Computed values

We ran r2SCAN+D3(BJ) on trigonal NbVInC (P-3m1, No. 164) and found that its unit-cell volume is 115.3 Å³ and its number of atoms in the cell is 8. When cubic Fr2LiPuBr6 (Fm-3m, No. 225) is calculated with r2SCAN+U, the unit-cell volume is 1436 Å³ and the number of formula units Z is 4. When cubic Sc3Tl (Pm-3m, No. 221) is calculated with DFT (r2SCAN), the unit-cell volume (Z = 1) is 92.32 Å³. When monoclinic AmOBr3 (C2/m, No. 12) is calculated with r2SCAN+rVV10, the unit-cell volume is 545.0 Å³, the number of formula units Z is 4 and the volume per atom is 27.25 Å³.